DFT results

Calculations on Pa2ZnAl3 in P63/mmc with r²SCAN yield a magnetic moment of 1.20 μB per formula unit.
Calculations on AgI in P3m1, #156 with r²SCAN yield a magnetic moment of 0.00 μB per formula unit.
With r²SCAN+rVV10, we obtain for TlGeTeO6 in P312, #149 a magnetic moment of 0.00 μB per formula unit.
With r²SCAN+rVV10, we obtain for ZnFeSe2 in P-4m2, #115 (remark: not the ground state) a magnetic moment of 4.00 μB per formula unit.
With r²SCAN, we obtain for LaYS3 in P21/m, #11 a magnetic moment of 0.00 μB per formula unit.
Calculations on Y4PtCd in F-43m, #216 with r²SCAN yield a magnetic moment of 0.00 μB per formula unit.
With r²SCAN, we obtain for TeO2 in P3121, #152 a magnetic moment of 0.00 μB per formula unit.
Calculations on Mn2PI in R-3m with r²SCAN yield a magnetic moment of 0.00 μB per formula unit.
With r²SCAN+U, we obtain for Sc2V7O10 in P-1, #2 (remark: the magnetic order is undecided) a magnetic moment of 3.00 μB per formula unit.
With GGA-PBE, we obtain for cubic LaH2 a magnetic moment of 0.00 μB per formula unit.
With r²SCAN, we obtain for CuZn4 in P3m1, #156 a magnetic moment of 0.00 μB per formula unit.
With r²SCAN+U, we obtain for Bi2Ti2O7 in Ima2, #46 a magnetic moment of 0.00 μB per formula unit.
Calculations on MnFe2PtGe2 in P3m1, #156 with GGA-PBE (remark: another spin order may be lower) yield a magnetic moment of 6.99 μB per formula unit.
With optB86b-vdW, we obtain for Si2HBr in P3m1, #156 a magnetic moment of 0.00 μB per formula unit.
With r²SCAN+D4, we obtain for HIO3 in P212121 a magnetic moment of 0.00 μB per formula unit.
Calculations on CePt5 in P6/mmm with r²SCAN-L (remark: other calculations of this phase find no net moment) yield a magnetic moment of 0.69 μB per formula unit.